Within r2SCAN+rVV10, cubic MgSe2(100)/monoclinic HfO2(11-1) is found to have a work of separation per unit area of 0.705 J/m2, a shortest film–substrate distance of 2.03 Å and a potential step due to the interface dipole of 0.451 eV.
Ag2CdSiTe4 (space group I-42m, No. 121) was studied in HSE06, where its calculated band gap Eg equals 1.1 eV.
RbCdGeP2 (space group P-1, No. 2) was studied in r2SCAN+rVV10 shifted to the HSE06 gap, where its index of refraction for 589 nm light polarized perpendicular to the bc-plane equals 2.98, its index of refraction at 589 nm for light polarized 18° from the c-axis equals 3.43 and its nb(589 nm) equals 3.49.
MnTi2Se2S2 (space group C2/m, No. 12) was studied in r2SCAN, where its V/N equals 19 Å3/atom.
Within r2SCAN+rVV10, Na3Ca3AlAs4 (space group P63mc) is found to have a calculated lowest direct bandgap of 1.25 eV.
Ba3EuRu2O9 (space group P63/mmc) (at 300 K) was studied in r2SCAN, where its median free path of the heat carriers equals 2.7 nm, its κ-weighted median phonon speed equals 2.0 km s⁻¹ and its median lifetime of heat-carrying phonons equals 1.8 ps.
Within r2SCAN, Y8Si11 (space group Imm2, No. 44) is found to have a plasma frequency ωp of 2.61 eV, a Fermi velocity vF (rms) of 3.81 ×10⁵ m/s, an electrical resistivity times electron MFP of 29.5 ×10⁻¹⁶ Ω m², a lowest plasma frequency ωp of 1.86 eV, a plasma frequency along the direction where it is highest of 3.36 eV and a ρλ product along the best axis of 18.2 ×10⁻¹⁶ Ω m².
YMg11Ni (space group C2/m, No. 12) was studied in r2SCAN, where its electron population outside the atomic regions per formula unit equals 3.99.
Cobalt-site aluminum (Al_{Co}) (site 2 of 3) in Fe7Co5Ni2 (space group P4/mmm, No. 123) (20% Al doping) was studied in r2SCAN, where its mean dopant-site bond length (CN = 8) equals 2.558 Å and its volumetric strain based on volume per atom equals 1.487 %.
epsilon-GaTe (space group P-6m2) was studied in r2SCAN+rVV10 and r2SCAN, where its electron Fröhlich parameter αe equals 0.275, its electron polaron binding energy equals 6.7 meV, its e⁻ polaron eff. mass equals 0.38 m₀, its hole Fröhlich parameter αh equals 0.272, its hole polaron binding energy equals 6.7 meV and its hole-polaron mass m_pol equals 0.26 m₀.
Mg4RhPt3 (space group I4/mmm, No. 139) was studied in r2SCAN, where its stiffness matrix element C11 equals 235 GPa, its stiffness matrix element C12 equals 55.3 GPa, its stiffness matrix element C13 equals 107 GPa, its stiffness matrix element C33 equals 201 GPa, its stiffness matrix element C44 equals 88.2 GPa and its stiffness matrix element C66 equals 21.1 GPa.
ZrCo3Si2 (space group C2/m, No. 12) was studied in r2SCAN, where its V/N equals 13 Å3/atom.